DFT results

At the r2SCAN + spin-orbit coupling level, p-type conduction in B1 magnesium sulfide shows a Seebeck coefficient at 600 K and a carrier concentration of 1e+18 cm⁻³ of 738 μV K⁻¹, a Seebeck coefficient at 600 K and a carrier concentration of 1e+19 cm⁻³ of 540 μV K⁻¹, a Seebeck coefficient at 600 K and a carrier concentration of 1e+20 cm⁻³ of 344 μV K⁻¹ and a Seebeck coefficient at 600 K and a carrier concentration of 1e+21 cm⁻³ of 164 μV K⁻¹.
According to HSE06 + spin-orbit coupling, electrons in Ag2CuPSe4 in I-4 has a Seebeck coefficient at 600 K and a carrier concentration of 1e+18 cm⁻³ of -337 μV K⁻¹, a Seebeck coefficient at 600 K and a carrier concentration of 1e+19 cm⁻³ of -159 μV K⁻¹ and a Seebeck coefficient at 600 K and a carrier concentration of 1e+20 cm⁻³ of -76 μV K⁻¹.
According to HSE06 + spin-orbit coupling, holes in zinc-blende InSb in F-43m has a Seebeck coefficient at 600 K and a carrier concentration of 1e+18 cm⁻³ of -6 μV K⁻¹, a Seebeck coefficient at 600 K and a carrier concentration of 1e+19 cm⁻³ of 264 μV K⁻¹ and a Seebeck coefficient at 600 K and a carrier concentration of 1e+20 cm⁻³ of 128 μV K⁻¹.
According to HSE06 + spin-orbit coupling, holes in CaHf(PO4)2 in C2/m has a Seebeck coefficient at 600 K and a carrier concentration of 1e+18 cm⁻³ of 800 μV K⁻¹, a Seebeck coefficient at 600 K and a carrier concentration of 1e+19 cm⁻³ of 601 μV K⁻¹, a Seebeck coefficient at 600 K and a carrier concentration of 1e+20 cm⁻³ of 403 μV K⁻¹ and a Seebeck coefficient at 600 K and a carrier concentration of 1e+21 cm⁻³ of 201 μV K⁻¹.
At the r2SCAN + spin-orbit coupling level, electrons in the conduction band of tetragonal Cu$_2$MoTe$_4$ in I$\bar{4}$2m (remark: The undoped crystal's own electrons and holes change the coefficient by 10 μV/K or more up to 10¹⁹ per cm³ at 600 K and up to 10²⁰ at 900 K, and the second set's often at heavier doping and lower temperature too. Those values, of which some even have their sign reversed, hang on the gap, and on giving electrons and holes the same relaxation time. r2SCAN usually makes a gap too narrow. HSE06 gives these bands a gap of 0.71 eV) shows a Seebeck coefficient at 600 K and a carrier concentration of 1e+18 cm⁻³ of 78 μV K⁻¹, a Seebeck coefficient at 600 K and a carrier concentration of 1e+19 cm⁻³ of -394 μV K⁻¹, a Seebeck coefficient at 600 K and a carrier concentration of 1e+20 cm⁻³ of -316 μV K⁻¹ and a Seebeck coefficient at 600 K and a carrier concentration of 1e+21 cm⁻³ of -150 μV K⁻¹.
At the r2SCAN + spin-orbit coupling level, holes in Ba5Nb4O15 in P-3m1 (remark: The holes are so heavy that they may hop rather than move in bands, which the calculation assumes) shows a Seebeck coefficient at 600 K and a carrier concentration of 1e+18 cm⁻³ of 819 μV K⁻¹, a Seebeck coefficient at 600 K and a carrier concentration of 1e+19 cm⁻³ of 621 μV K⁻¹, a Seebeck coefficient at 600 K and a carrier concentration of 1e+20 cm⁻³ of 422 μV K⁻¹ and a Seebeck coefficient at 600 K and a carrier concentration of 1e+21 cm⁻³ of 222 μV K⁻¹.
According to HSE06 + spin-orbit coupling, electrons in the conduction band of baddeleyite-type tantalum oxynitride has a Seebeck coefficient at 600 K and a carrier concentration of 1e+18 cm⁻³ of -585 μV K⁻¹, a Seebeck coefficient at 600 K and a carrier concentration of 1e+19 cm⁻³ of -389 μV K⁻¹, a Seebeck coefficient at 600 K and a carrier concentration of 1e+20 cm⁻³ of -207 μV K⁻¹ and a Seebeck coefficient at 600 K and a carrier concentration of 1e+21 cm⁻³ of -100 μV K⁻¹.
According to HSE06 + spin-orbit coupling, electrons in Ba2MgSbAs in Cmc21 has a Seebeck coefficient at 600 K and a carrier concentration of 1e+18 cm⁻³ of -485 μV K⁻¹, a Seebeck coefficient at 600 K and a carrier concentration of 1e+19 cm⁻³ of -290 μV K⁻¹, a Seebeck coefficient at 600 K and a carrier concentration of 1e+20 cm⁻³ of -123 μV K⁻¹ and a Seebeck coefficient at 600 K and a carrier concentration of 1e+21 cm⁻³ of -58 μV K⁻¹.
At the r2SCAN + spin-orbit coupling level, electrons in Sr2CaAs2 in Ibam shows a Seebeck coefficient at 600 K and a carrier concentration of 1e+18 cm⁻³ of -568 μV K⁻¹, a Seebeck coefficient at 600 K and a carrier concentration of 1e+19 cm⁻³ of -377 μV K⁻¹, a Seebeck coefficient at 600 K and a carrier concentration of 1e+20 cm⁻³ of -221 μV K⁻¹ and a Seebeck coefficient at 600 K and a carrier concentration of 1e+21 cm⁻³ of -110 μV K⁻¹.
At the r2SCAN + spin-orbit coupling level, p-type conduction in pyrite-type osmium disulfide in Pa$\bar{3}$ (remark: The undoped crystal's own electrons and holes change the coefficient by 10 μV/K or more up to 10²⁰ per cm³ at 300 K, up to 10²¹ at 600 K and up to 10²¹ at 900 K, and the second set's often at heavier doping and lower temperature too. Those values, of which some even have their sign reversed, hang on the gap, and on giving electrons and holes the same relaxation time. r2SCAN usually makes a gap too narrow. HSE06 gives these bands a gap of 0.67 eV) shows a Seebeck coefficient at 600 K and a carrier concentration of 1e+18 cm⁻³ of -86 μV K⁻¹, a Seebeck coefficient at 600 K and a carrier concentration of 1e+19 cm⁻³ of -80 μV K⁻¹, a Seebeck coefficient at 600 K and a carrier concentration of 1e+20 cm⁻³ of 36 μV K⁻¹ and a Seebeck coefficient at 600 K and a carrier concentration of 1e+21 cm⁻³ of 208 μV K⁻¹.
According to HSE06, electrons in the conduction band of cubic Cs$_2$NaTbCl$_6$ in Fm$\bar{3}$m has a Seebeck coefficient at 600 K and a carrier concentration of 1e+18 cm⁻³ of -741 μV K⁻¹, a Seebeck coefficient at 600 K and a carrier concentration of 1e+19 cm⁻³ of -543 μV K⁻¹, a Seebeck coefficient at 600 K and a carrier concentration of 1e+20 cm⁻³ of -346 μV K⁻¹ and a Seebeck coefficient at 600 K and a carrier concentration of 1e+21 cm⁻³ of -162 μV K⁻¹.
According to r2SCAN + spin-orbit coupling, electrons in BaZnCr2O8 in R-3 (remark: The electrons are so heavy that they may hop rather than move in bands, which the calculation assumes) has a Seebeck coefficient at 600 K and a carrier concentration of 1e+18 cm⁻³ of -817 μV K⁻¹, a Seebeck coefficient at 600 K and a carrier concentration of 1e+19 cm⁻³ of -618 μV K⁻¹, a Seebeck coefficient at 600 K and a carrier concentration of 1e+20 cm⁻³ of -420 μV K⁻¹ and a Seebeck coefficient at 600 K and a carrier concentration of 1e+21 cm⁻³ of -221 μV K⁻¹.
According to HSE06 + spin-orbit coupling, electrons in the conduction band of orthorhombic YNbRh$_2$Sb$_2$ in Pmn2$_1$ has a Seebeck coefficient at 600 K and a carrier concentration of 1e+18 cm⁻³ of -616 μV K⁻¹, a Seebeck coefficient at 600 K and a carrier concentration of 1e+19 cm⁻³ of -420 μV K⁻¹, a Seebeck coefficient at 600 K and a carrier concentration of 1e+20 cm⁻³ of -237 μV K⁻¹ and a Seebeck coefficient at 600 K and a carrier concentration of 1e+21 cm⁻³ of -107 μV K⁻¹.
At the HSE06 + spin-orbit coupling level, p-type conduction in tetragonal Y$_2$Hf$_2$O$_5$S$_2$ in I4/mmm shows a Seebeck coefficient at 600 K and a carrier concentration of 1e+18 cm⁻³ of 605 μV K⁻¹, a Seebeck coefficient at 600 K and a carrier concentration of 1e+19 cm⁻³ of 407 μV K⁻¹, a Seebeck coefficient at 600 K and a carrier concentration of 1e+20 cm⁻³ of 218 μV K⁻¹ and a Seebeck coefficient at 600 K and a carrier concentration of 1e+21 cm⁻³ of 56 μV K⁻¹.
At the r2SCAN + spin-orbit coupling level, electrons in CaSnSiO5 in C2/c shows a Seebeck coefficient at 600 K and a carrier concentration of 1e+18 cm⁻³ of -478 μV K⁻¹, a Seebeck coefficient at 600 K and a carrier concentration of 1e+19 cm⁻³ of -284 μV K⁻¹ and a Seebeck coefficient at 600 K and a carrier concentration of 1e+20 cm⁻³ of -114 μV K⁻¹.
At the HSE06 + spin-orbit coupling level, p-type conduction in orthorhombic Y$_3$NbO$_7$ in C222$_1$ shows a Seebeck coefficient at 600 K and a carrier concentration of 1e+18 cm⁻³ of 690 μV K⁻¹, a Seebeck coefficient at 600 K and a carrier concentration of 1e+19 cm⁻³ of 493 μV K⁻¹, a Seebeck coefficient at 600 K and a carrier concentration of 1e+20 cm⁻³ of 299 μV K⁻¹ and a Seebeck coefficient at 600 K and a carrier concentration of 1e+21 cm⁻³ of 135 μV K⁻¹.
At the r2SCAN + spin-orbit coupling level, electrons in the conduction band of monoclinic ZrVO$_4$F in C2/m shows a Seebeck coefficient at 600 K and a carrier concentration of 1e+18 cm⁻³ of -660 μV K⁻¹, a Seebeck coefficient at 600 K and a carrier concentration of 1e+19 cm⁻³ of -461 μV K⁻¹, a Seebeck coefficient at 600 K and a carrier concentration of 1e+20 cm⁻³ of -267 μV K⁻¹ and a Seebeck coefficient at 600 K and a carrier concentration of 1e+21 cm⁻³ of -95 μV K⁻¹.
At the r2SCAN + spin-orbit coupling level, p-type conduction in hexagonal Na$_6$WP$_4$ in P6$_3$mc (remark: The undoped crystal's own electrons and holes change the coefficient by 10 μV/K or more up to 10¹⁸ per cm³ at 900 K, and the second set's often at heavier doping and lower temperature too. Those values hang on the gap, and on giving electrons and holes the same relaxation time. r2SCAN usually makes a gap too narrow. HSE06 gives these bands a gap of 1.80 eV) shows a Seebeck coefficient at 600 K and a carrier concentration of 1e+18 cm⁻³ of 772 μV K⁻¹, a Seebeck coefficient at 600 K and a carrier concentration of 1e+19 cm⁻³ of 574 μV K⁻¹, a Seebeck coefficient at 600 K and a carrier concentration of 1e+20 cm⁻³ of 375 μV K⁻¹ and a Seebeck coefficient at 600 K and a carrier concentration of 1e+21 cm⁻³ of 181 μV K⁻¹.
According to HSE06, electrons in TmP in Fm-3m has a Seebeck coefficient at 600 K and a carrier concentration of 1e+18 cm⁻³ of -11 μV K⁻¹, a Seebeck coefficient at 600 K and a carrier concentration of 1e+19 cm⁻³ of -11 μV K⁻¹, a Seebeck coefficient at 600 K and a carrier concentration of 1e+20 cm⁻³ of -14 μV K⁻¹ and a Seebeck coefficient at 600 K and a carrier concentration of 1e+21 cm⁻³ of -30 μV K⁻¹.
According to r2SCAN + spin-orbit coupling, electrons in the conduction band of C-type scandium oxide has a Seebeck coefficient at 600 K and a carrier concentration of 1e+18 cm⁻³ of -600 μV K⁻¹, a Seebeck coefficient at 600 K and a carrier concentration of 1e+19 cm⁻³ of -403 μV K⁻¹, a Seebeck coefficient at 600 K and a carrier concentration of 1e+20 cm⁻³ of -212 μV K⁻¹ and a Seebeck coefficient at 600 K and a carrier concentration of 1e+21 cm⁻³ of -65 μV K⁻¹.
According to r2SCAN + spin-orbit coupling, electrons in the conduction band of monoclinic Bi$_2$AsS$_2$ in C2/m (remark: The undoped crystal's own electrons and holes change the coefficient by 10 μV/K or more up to 10¹⁹ per cm³ at 300 K, up to 10²⁰ at 600 K and up to 10²⁰ at 900 K, and the second set's often at heavier doping and lower temperature too. Those values hang on the gap, and on giving electrons and holes the same relaxation time. r2SCAN usually makes a gap too narrow. HSE06 gives these bands a gap of 0.12 eV) has a Seebeck coefficient at 600 K and a carrier concentration of 1e+18 cm⁻³ of -40 μV K⁻¹, a Seebeck coefficient at 600 K and a carrier concentration of 1e+19 cm⁻³ of -88 μV K⁻¹, a Seebeck coefficient at 600 K and a carrier concentration of 1e+20 cm⁻³ of -149 μV K⁻¹ and a Seebeck coefficient at 600 K and a carrier concentration of 1e+21 cm⁻³ of -55 μV K⁻¹.
At the HSE06 + spin-orbit coupling level, electrons in the conduction band of cubic ZnIr$_2$Se$_4$ in Fd$\bar{3}$m shows a Seebeck coefficient at 600 K and a carrier concentration of 1e+18 cm⁻³ of -615 μV K⁻¹, a Seebeck coefficient at 600 K and a carrier concentration of 1e+19 cm⁻³ of -417 μV K⁻¹, a Seebeck coefficient at 600 K and a carrier concentration of 1e+20 cm⁻³ of -230 μV K⁻¹ and a Seebeck coefficient at 600 K and a carrier concentration of 1e+21 cm⁻³ of -103 μV K⁻¹.
According to r2SCAN + spin-orbit coupling, p-type conduction in monoclinic Na$_2$ZnGeO$_4$ in Pc (remark: The holes are so heavy that they may hop rather than move in bands, which the calculation assumes) has a Seebeck coefficient at 600 K and a carrier concentration of 1e+18 cm⁻³ of 844 μV K⁻¹, a Seebeck coefficient at 600 K and a carrier concentration of 1e+19 cm⁻³ of 645 μV K⁻¹, a Seebeck coefficient at 600 K and a carrier concentration of 1e+20 cm⁻³ of 447 μV K⁻¹ and a Seebeck coefficient at 600 K and a carrier concentration of 1e+21 cm⁻³ of 251 μV K⁻¹.
At the HSE06 + spin-orbit coupling level, p-type conduction in monoclinic YTa$_3$N$_6$ in P2$_1$/m shows a Seebeck coefficient at 600 K and a carrier concentration of 1e+18 cm⁻³ of 595 μV K⁻¹, a Seebeck coefficient at 600 K and a carrier concentration of 1e+19 cm⁻³ of 399 μV K⁻¹, a Seebeck coefficient at 600 K and a carrier concentration of 1e+20 cm⁻³ of 221 μV K⁻¹ and a Seebeck coefficient at 600 K and a carrier concentration of 1e+21 cm⁻³ of 90 μV K⁻¹.
At the r2SCAN + spin-orbit coupling level, p-type conduction in PbFCl-type HoSF shows a Seebeck coefficient at 600 K and a carrier concentration of 1e+18 cm⁻³ of 613 μV K⁻¹, a Seebeck coefficient at 600 K and a carrier concentration of 1e+19 cm⁻³ of 416 μV K⁻¹, a Seebeck coefficient at 600 K and a carrier concentration of 1e+20 cm⁻³ of 231 μV K⁻¹ and a Seebeck coefficient at 600 K and a carrier concentration of 1e+21 cm⁻³ of 105 μV K⁻¹.
According to r2SCAN + spin-orbit coupling, electrons in the conduction band of monoclinic Rb$_3$VO(CO$_3$)(O$_2$)$_2$ in Cm (remark: The electrons are so heavy that they may hop rather than move in bands, which the calculation assumes) has a Seebeck coefficient at 600 K and a carrier concentration of 1e+18 cm⁻³ of -765 μV K⁻¹, a Seebeck coefficient at 600 K and a carrier concentration of 1e+19 cm⁻³ of -567 μV K⁻¹, a Seebeck coefficient at 600 K and a carrier concentration of 1e+20 cm⁻³ of -368 μV K⁻¹ and a Seebeck coefficient at 600 K and a carrier concentration of 1e+21 cm⁻³ of -164 μV K⁻¹.
At the r2SCAN + spin-orbit coupling level, electrons in Ba5Sb2O2 in P4/mmm (remark: The undoped crystal's own electrons and holes change the coefficient by 10 μV/K or more up to 10¹⁸ per cm³ at 600 K and up to 10¹⁹ at 900 K, and the second set's often at heavier doping and lower temperature too. Those values hang on the gap, and on giving electrons and holes the same relaxation time. r2SCAN usually makes a gap too narrow. HSE06 gives these bands a gap of 0.68 eV) shows a Seebeck coefficient at 600 K and a carrier concentration of 1e+18 cm⁻³ of -409 μV K⁻¹, a Seebeck coefficient at 600 K and a carrier concentration of 1e+19 cm⁻³ of -251 μV K⁻¹ and a Seebeck coefficient at 600 K and a carrier concentration of 1e+20 cm⁻³ of -100 μV K⁻¹.
According to r2SCAN + spin-orbit coupling, holes in Zn3InGaO6 in R3m has a Seebeck coefficient at 600 K and a carrier concentration of 1e+18 cm⁻³ of 696 μV K⁻¹, a Seebeck coefficient at 600 K and a carrier concentration of 1e+19 cm⁻³ of 498 μV K⁻¹, a Seebeck coefficient at 600 K and a carrier concentration of 1e+20 cm⁻³ of 300 μV K⁻¹ and a Seebeck coefficient at 600 K and a carrier concentration of 1e+21 cm⁻³ of 110 μV K⁻¹.